First-principles data

r²SCAN run on RbNiFeF6 (space group F-43m) finished: cell volume = 499.3 Å³, number of atoms in the cell = 36
GGA-PBEsol run on Sr4STe3 (space group Cmmm) finished: cell volume = 538.5 Å³, number of formula units Z = 2
GGA-PBE run on Ga5BAs6 (space group Cm, no. 8) finished: cell volume (24 atoms) = 528.5 Å³
GGA-PBEsol run on R8 Ge (space group R-3) finished: cell volume (hexagonal axes) = 493.9 Å³, number of atoms in the cell = 24
mBEEF run on In2Cu3Ni (space group P-3m1, no. 164) finished: cell volume = 85.91 Å³, number of atoms in the cell = 6
GAM run on RuBaP (space group P4/nmm, no. 129) finished: cell volume (6 atoms) = 160.5 Å³
HSE run on SnGaNa (space group P6_3/mmc, no. 194) finished: cell volume (Z = 2) = 168.5 Å³
r2SCAN+rVV10 run on C24H24Cl2CuN8O10 (space group P-1, no. 2) finished: cell volume = 676.2 Å³, number of formula units Z = 1
TM run on AlSH (space group P-6m2) finished: cell volume = 32.50 Å³, number of atoms in the cell = 3
r²SCAN run on manganese monosilicide (MnSi) (space group P4/mmm, no. 123) finished: cell volume = 22.24 Å³, number of atoms in the cell = 2
HSE06+D3(BJ) run on CH3SiNO (space group Pnma) finished: cell volume = 352.5 Å³, number of atoms in the cell = 28
vdW-DF-cx run on gold(I) chloride (AuCl) (space group P4_2/ncm, no. 138) finished: cell volume = 197.0 Å³, number of formula units Z = 4
WC run on AlCu (space group R-3m, no. 166) finished: cell volume (hexagonal axes, Z = 3) = 80.26 Å³, volume per atom = 13.38 Å³
r2SCAN+rVV10 run on calcium magnesium silicide (CaMgSi) (space group Pnma, no. 62) finished: cell volume = 271.6 Å³, number of formula units Z = 4, volume per atom = 22.63 Å³
r²SCAN run on Mg2MnRuAl2 (space group Cmmm) finished: cell volume (12 atoms) = 226.8 Å³, volume per atom = 18.90 Å³
r2SCAN+D4 run on C16H8N2 (space group P-1) finished: cell volume (26 atoms) = 265.3 Å³
r2SCAN+D3(BJ) run on AgTiZr (space group I4mm, no. 107) finished: cell volume (Z = 2) = 112.6 Å³
SevenNet-0 (machine-learned potential) run on Hf3Ni2Si3 (space group Cmcm) finished: cell volume = 489.8 Å³, number of atoms in the cell = 32
r2SCAN+D3(BJ) run on C6H4S4 (space group P2_1/c, no. 14) finished: cell volume = 759.0 Å³, number of formula units Z = 4, volume per atom = 13.55 Å³
SevenNet-l3i5 (machine-learned potential) run on In2AgNi3Au2 (space group C222, no. 21) finished: cell volume = 259.1 Å³, number of atoms in the cell = 16
r²SCAN run on nickel digermanide (NiGe2) (space group Cmce, no. 64) finished: cell volume (24 atoms) = 355.4 Å³
HSE run on manganese ferrite (MnFe2O4) (space group Imma, no. 74) finished: cell volume = 304.6 Å³, number of formula units Z = 4
PET-MAD-S 1.6 (machine-learned potential) run on Sc5CuSe6S2 (space group R3m) finished: cell volume (hexagonal axes, 42 atoms) = 987.1 Å³
r2SCAN+rVV10 run on Mn2Na2OSe2 (space group I4/mmm, no. 139) finished: cell volume = 253.7 Å³, number of formula units Z = 2, volume per atom = 18.12 Å³